Crystal; Symmetry; Method; Density of electronic states at εF [per eV per atom]
copper; Fm-3m, #225; DFT (r2SCAN); 0.28
NbMnIrGa; F-43m; DFT (r2SCAN); 0.53
SnIrCa4; C2/c, #15; DFT (r2SCAN); 0.60
Al2Rh; Fd-3m, #227; DFT (r2SCAN); 0.37
Sn4IrY2; Amm2, #38; DFT (r2SCAN); 0.45
Fe8V4Y; I4/mmm, #139; DFT (r2SCAN); 0.54
AlZrMg2; P4/mmm, #123; DFT (r2SCAN); 0.40
Bi2Sr6PSe; P21/c, #14; r2SCAN+rVV10; 0.27
Ag3K4F10; I4/mmm, #139; DFT (r2SCAN); 0.24
La2PN4; Pnma, #62; DFT (r2SCAN); 0.42
PdY6Sb2; P-62m, #189; r2SCAN+rVV10; 0.62
Y4AsTeSe2; P2/m, #10; r2SCAN+rVV10; 0.38
Sn2CuMg3Y3; P-62m, #189; DFT (r2SCAN); 0.30
Ba3SrCa3; P6/mmm; DFT (r2SCAN); 0.85
Au3TiTe4; P-43m; r2SCAN+rVV10; 0.60
AlCr3; Pm-3n, #223; DFT (r2SCAN); 0.37
Ga4CoMg; Pmma, #51; DFT (r2SCAN); 0.20
La2Pt9Ga; Cmmm; DFT (r2SCAN); 0.49
Al2Co9Y; P4/mbm, #127; DFT (r2SCAN); 0.96
Ru2As3; C2/m; DFT (r2SCAN); 0.33
TaVRh; P4mm; DFT (r2SCAN); 0.62
PdBaP; P213, #198; DFT (r2SCAN); 0.31
Rh5Y3Si2; P4/mbm, #127; DFT (r2SCAN); 0.27
AuPt3Ba8; R-3m, #166; r2SCAN+rVV10; 0.69